First-principles data

Al$_2$Mo in P-3m1 / RPBE / conventional cell volume (Z = 1): 46.35 Å³ / volume per atom: 15.45 Å³
Na$_4$In$_4$As$_3$P in P1 / r²SCAN / conventional cell volume: 318.0 Å³ / number of formula units Z: 1 / volume per atom: 26.50 Å³
MgLi$_2$SnS$_4$ in I-42m / PET-OMAD-S (machine-learned potential) / conventional cell volume (Z = 2): 347.6 Å³
LaBeSi2 in P-3m1 / r²SCAN / conventional cell volume (Z = 2): 157.0 Å³ / volume per atom: 19.63 Å³